| Formula | Symmetry | System | Theory | Remark | Result |
|---|---|---|---|---|---|
| monoclinic Y$_{4}$CoAt$_{5}$ | C2/m | - | r2SCAN+rVV10 | - | shortest Y–Co bond length 2.63 Å; shortest Y–At bond length 3.19 Å |
| orthorhombic ordered Cs$_{0.75}$Rb$_{0.25}$I | Cmmm | - | LDA | - | harmonic mean of the directional hole effective masses 1.123 m0 |
| GaAs/Al0.4375Ga0.5625As on AlAs0.875Sb0.125(001) | - | - | HSE06 + SOC | - | conduction band lineup (Al$_{0.4375}$Ga$_{0.5625}$As measured from GaAs) 0.362 eV; valence band lineup (GaAs measured from Al$_{0.4375}$Ga$_{0.5625}$As) 0.263 eV; calculated bandgap of GaAs 1.11 eV; calculated bandgap of Al$_{0.4375}$Ga$_{0.5625}$As 1.74 eV |
| La2Pt6GeB | I4mm | - | r²SCAN | - | size of the Ge NMR quadrupolar coupling C$_{Q}$ 14.4 MHz; highest-frequency Ge NQR line 2.40 MHz; main component V$_{zz}$ of the EFG tensor at B -0.72 ×10²¹ V/m²; quadrupole asymmetry parameter for boron 0.00; size of the B NMR quadrupolar coupling C$_{Q}$ 0.703 MHz; highest-frequency B NQR line 0.352 MHz |
| tetragonal CaAgFeF$_{6}$ | P4$_{2}$nm | - | HSE06 | - | highest Fe on-site moment magnitude within atom-centered spheres 4.13 μ_B |
| Nd2AuP3 | Pnma | - | r²SCAN | - | ρλ along the worst axis 275 ×10⁻¹⁶ Ω m² |
| orthorhombic YBiO$_{3}$ | Pnma | - | r²SCAN | - | rigidity modulus 57.6 GPa; Young's modulus 149 GPa; Poisson ratio (ν) 0.30; ρ$_{calc}$ 7.63 g/cm3; bulk modulus −V(∂P/∂V) 122 GPa; elastic anisotropy (universal index) 0.13 |
| monoclinic W$_{3}$Pt | P2/m | - | r²SCAN | - | unit-cell edge length a 2.703 Å; lattice parameter b 4.182 Å; unit-cell edge length c 5.621 Å; ρ$_{calc}$ 19.66 g/cm3; average nearest-neighbor distance ⟨d$_{NN}$⟩ 2.694 Å; mean interatomic distance between tungsten and its 12 nearest neighbouring atoms 2.830 Å |
| CoAgSn4 | C2/c | - | r²SCAN | - | main component V$_{zz}$ of the EFG tensor at Co 1.58 ×10²¹ V/m²; quadrupole asymmetry parameter for cobalt 0.79; size of the Co NMR quadrupolar coupling C$_{Q}$ 16.1 MHz; highest-frequency Co NQR line 3.21 MHz; main component V$_{zz}$ of the EFG tensor at Ag -2.96 ×10²¹ V/m²; quadrupole asymmetry parameter for silver 0.95 |
| monoclinic Y$_{2}$Cu$_{2}$O$_{5}$ | C2/m | - | r²SCAN | - | mean Y on-site force constant 189 N/m; mean Cu on-site force constant 251 N/m; mean O on-site force constant 171 N/m |
| tetragonal Fe$_{5}$Si$_{2}$B (101) surface | I4/mcm | top layer Fe, then Si | r²SCAN | - | specific surface energy 1.93 J/m^2 |
| glassy Zr–Si–Sr–O (26.1 at.% Zr, 5.2 at.% Si, 3.1 at.% Sr and 65.6 at.% O) | - | - | r2SCAN+rVV10 | a learned potential made the glass; this method failed its lab check; its conductivities tend to be low | 600 K thermal conductivity by the Allen-Feldman (AF) method 1.07 W m-1 K-1 |
| Heusler ScPd$_{2}$In (110) surface | - | - | the study of adsorption in HSE06 (starting from r2SCAN's structures) | - | H adsorption energy (HSE06) -0.45 eV; S adsorption energy (HSE06) -2.055 eV; HSE06 adsorption energy difference ΔE_H* − ΔE_S* 1.61 eV |
| tetragonal SrPtIn$_{6}$ | P4/mmm | - | r²SCAN | - | λ$_{ep}$ 0.39; proportion of the total e-ph coupling strength λ carried by the three lowest-lying branches 25 %; superconducting T$_{c}$ 0.11 K; anisotropic superconducting transition temperature 0.12 K; superconducting transition temperature from the McMillan formula 0.14 K; superconducting transition temperature from the Allen–Dynes formula 0.14 K |
| cubic NbSBr | F$\bar{4}$3m | - | r²SCAN | - | mean net atomic charge of Nb from Bader analysis 1.53 e; mean net atomic charge of S from Bader analysis -0.92 e; mean net atomic charge of Br from Bader analysis -0.61 e |
| monoclinic C$_{15}$H$_{13}$F | Cc | O atom occupying a F lattice site (O$_\text{F}$) | r2SCAN+rVV10 with HSE06 band edges | further charges may be stable | zero-phonon line for hole capture in charge state -1 2.50 eV; relaxation energy E$_{rel}$ (hole capture, initial charge -1) 0.20 eV; average phonon energy for hole capture in charge state -1 122 meV; vertical emission energy for radiative hole capture by the -1 state 2.31 eV; FWHM at 300 K of the luminescence from hole capture by a centre of charge -1 0.37 eV |
| PdSe$_{2}$ monolayer in contact with Pt(110) | - | - | r2SCAN+rVV10 | - | rigid work of separation 1.904 J/m^2; interfacial separation d$_{int}$ 2.024 Å; contact work function 5.371 eV; vacuum level change (sheet-covered minus bare surface) -0.478 eV |
| rhombohedral F | R$\bar{3}$m | at a pressure of 1.5 GPa | PBEsol+D3 | - | frequency of the lowest Γ-point optical mode (negative values denote imaginary frequencies) 56.84 cm^-1 |
| CaCoCuGe2 | I-4m2 | - | r²SCAN | - | main component V$_{zz}$ of the EFG tensor at Ca -0.36 ×10²¹ V/m²; quadrupole asymmetry parameter for calcium 0.25; size of the Ca NMR quadrupolar coupling C$_{Q}$ 0.359 MHz; highest-frequency Ca NQR line 0.076 MHz; main component V$_{zz}$ of the EFG tensor at Co -4.62 ×10²¹ V/m²; quadrupole asymmetry parameter for cobalt 0.12 |
| crystalline WAlC2 on amorphous HfO2 | - | - | r²SCAN | a learned potential made the glass | work function Φ of the detached electrode 3.987 eV; unrelaxed work of adhesion 1.925 J/m^2 |
| triclinic Sr$_{16}$CuCr$_{7}$W$_{8}$O$_{48}$ | P$\bar{1}$ | - | r2SCAN+U | - | largest site-resolved magnetic moment 2.40 μ_B; spontaneous magnetization 0.11 T; min(E$_{non}$-FM) − E$_{FM}$ -98 meV per magnetic atom |
| K3AlP2 | Ibam | - | PET-OMAD-S (machine-learned potential) | - | modulus of rigidity (Hill average) 12.43 GPa; polycrystalline Young's modulus (Hill) 31.23 GPa; Poisson's ratio (Hill) 0.256; longitudinal wave velocity of the polycrystalline aggregate 4.338 km s⁻¹; transverse elastic wave velocity in the polycrystal 2.484 km s⁻¹; Debye temperature derived from elastic moduli 269.5 K |
| AlGa2NO7 | Cm | - | r2SCAN+D3(BJ) | - | harmonic mean of the directional hole effective masses 2.688 m0 |
| triclinic Zn$_{2}$V$_{4}$O$_{9}$ | P$\bar{1}$ | - | r2SCAN+U | - | ρ$_{calc}$ 5.26 g/cm3; decomposition energy (negative if stable) 59 meV/atom |